orthorhombic As4 Ca2 Cs1 Rb3 Sr2 (Fmm2), pressure: 1 GPa by DFT (PBEsol) (remark: doubtful) → static dielectric constant 13.1